compound & symmetry & system & theory & DMFT mass renormalization & Sommerfeld coefficient γ per formula unit from DMFT [mJ/(mol K²)] & DMFT long-time local moment along one axis in the paramagnetic state, maximum over sites [μB] & largest DMFT instantaneous on-site magnetic moment (z component) [μB] \\
\hline
cobalt(IV) oxide (CoO₂) & C2/m & double counting: fixed, bands: pbesol, kelvin: 600 & PBEsol+DMFT at 600 K with a fixed double counting, paramagnetic & 1.74 & 18.1 & 0.57 & 1.54 \\